Calculated properties

r2SCAN+rVV10 gives Sn(100) on Sn-ended SrSnO3(010) (orthorhombic perovskite structure) a spacing of 2.18 Å.
r2SCAN+rVV10 predicts that the interface between Cr(110) and CaF2(110) has a spacing of 1.86 Å.
r2SCAN+rVV10 predicts that Au(001) on LaAlO3(10−10) (rhombohedral perovskite structure) has a spacing of 1.99 Å.
r2SCAN+rVV10 predicts that the interface between Cd(0001) and LiNbO3(11−20) has a spacing of 2.53 Å.
r2SCAN+rVV10 predicts that the interface between Au(111) and Sn-terminated CaSnO3(010) has a spacing of 2.21 Å.
r2SCAN+rVV10 gives the interface between Pb(001) and LaAlO3(11−20) a spacing of 2.43 Å.
r2SCAN+rVV10 gives the interface between La(111) and β-gallia-type Ga2O3(100) a spacing of 2.27 Å.
r2SCAN+rVV10 predicts that Cu(001) on La2SiO5(100) (X1 oxyorthosilicate structure) has a spacing of 2.24 Å.
r2SCAN+rVV10 predicts that W(110) on TiSi2(001) (C49 structure) has a spacing of 2.02 Å.
r2SCAN+rVV10 predicts that the interface between In(101) and LaGaO3(100) has a spacing of 2.25 Å.
r2SCAN+rVV10 predicts that Cr(110) on BeAl2O4(100) (olivine structure) has a spacing of 1.67 Å.
r2SCAN+rVV10 predicts that the interface between Ta(110) and YOF(0001) has a spacing of 2.32 Å.
r2SCAN+rVV10 predicts that the interface between RuAl(110) and baddeleyite-type HfO2(−111) has a spacing of 1.40 Å.
r2SCAN+rVV10 predicts that Pd(001) on Ga2O3(010) (β-gallia structure) has a spacing of 1.77 Å.
r2SCAN+rVV10 gives the interface between Co(0001) and baddeleyite-type HfO2(111) a spacing of 1.72 Å.
r2SCAN+rVV10 predicts that the interface between Ru(0001) and Si2N2O(010) has a spacing of 1.82 Å.
r2SCAN+rVV10 predicts that the interface between Pb(001) and rutile-type TiO2(100) has a spacing of 2.71 Å.
r2SCAN+rVV10 predicts that Ti(0001) on TaN(10−10) (tungsten carbide structure) has a spacing of 1.63 Å.
r2SCAN+rVV10 gives the interface between CoAl(110) and Mo2C(101) a spacing of 1.81 Å.
r2SCAN+rVV10 predicts that the interface between Fe(110) and polar orthorhombic hafnia-type ZrO2(110) has a spacing of 1.78 Å.
r2SCAN+rVV10 gives K(110) on Sr-ended SrZrO3(101) (orthorhombic perovskite structure) a spacing of 2.70 Å.
r2SCAN+rVV10 predicts that Fe(110) on N-ended TaN(10−12) (tungsten carbide structure) has a spacing of 1.40 Å.
r2SCAN+rVV10 predicts that the interface between Co(0001) and zinc blende-type SiC(110) has a spacing of 1.81 Å.
r2SCAN+rVV10 predicts that the interface between Sn(100) and Sr-terminated SrSnO3(010) has a spacing of 2.77 Å.